Task: estimate the DFT-PBEsol result for LiBS2 (I-42d).
Answer: lowest optical phonon at the zone centre (negative if imaginary) 153.0 cm⁻¹, mean electronic relative permittivity 5.583, long-wavelength refractive index (mean over directions) 2.363 and birefringence (extraordinary less ordinary index) 0.007

Q: What does DFT-r2SCAN give for CoRh4Pt5 (Pmmm)?
A: The field gradient Vzz (Co) is -4.60 ×10²¹ V/m², the quadrupole coupling size (Co) is 46.7 MHz and the highest NQR line (Co) is 10.0 MHz.

Q: What does DFT-HSE06 give for HfZr3SnO10 (R3m)?
A: The theoretical band gap is 4.43 eV.

Task: estimate the DFT-r2SCAN result for Ti4CoNiAs2 (Pm).
Answer: elastic constant (C11) 295 GPa, elastic constant (C12) 102 GPa, elastic constant (C13) 88.6 GPa, elastic constant (C22) 245 GPa, elastic constant (C23) 132 GPa and elastic constant (C33) 207 GPa

Q: What does DFT-r2SCAN give for Nb6CoAl2 (P-62m)?
A: The shear modulus is 76.9 GPa, the Young's modulus is 202 GPa, the Poisson ratio is 0.31, the density is 7.33 g/cm³, the hydrostatic bulk modulus is 177 GPa and the universal anisotropy index is 0.16.

Task: estimate the DFT-HSE06 result for KTlBa2F8 (P2/m).
Answer: theoretical band gap 4.73 eV

Task: estimate the DFT-r2SCAN result for a neutral Ni vacancy (site 2 of 2) in Ni4Zn3Ga (Pmma) (32-atom cell, from the pure elements).
Answer: formation energy 0.74 eV

Task: estimate the r2SCAN+U result for monoclinic TiO (at T = 300 K).
Answer: lattice thermal conductivity 21 W/(m K), isotopically pure lattice thermal conductivity 22 W/(m K), lattice thermal conductivity in 100 nm grains 12 W/(m K), lattice thermal diffusivity 7.2 mm²/s, isochoric heat capacity 2.93 MJ/(m³ K) and heat capacity weighted anharmonic linewidth percent of frequency 0.66
As measured, TiO (cubic NaCl type, Fm-3m) has a thermal conductivity of 11 W/(m K).

Task: estimate the DFT (LDA) result for InGa3BP5 (R3m) (remark: doubtful: the gap is so narrow that the bands may be inverted).
Answer: hole mass (harmonic mean over directions) 0.244 m_e

Task: estimate the r2SCAN with spin–orbit coupling result for electrons in FeRuTe4 (P2/m) (remark: The undoped crystal's own electrons and holes change the coefficient by 10 μV/K or more up to 10¹⁹ per cm³ at 600 K and up to 10²⁰ at 900 K, and the second set's often at heavier doping and lower temperature too. Those values, of which some even have their sign reversed, hang on the gap, and on giving electrons and holes the same relaxation time. r2SCAN usually makes a gap too narrow).
Answer: highest power factor over relaxation time (with a coefficient of at least 100 microvolt per K, 300 K) 16 ×10¹⁰ W/(m K² s)

Task: estimate the BEEF-vdW result for the (010) surface of Zr5TiZn6 (Cmmm) (6.9 Å film) (remark: doubtful).
Answer: density of states within about 0.2 eV of the Fermi level 0.992 states/eV per atom

Q: What does r2SCAN+rVV10 and r2SCAN give for CaLaAsS (R3m)?
A: The electron Frohlich coupling is 0.951, the electron polaron binding is 31 meV, the electron polaron mass is 0.42 m_e, the hole Frohlich coupling is 1.30, the hole polaron binding is 42 meV and the hole polaron mass is 0.98 m_e.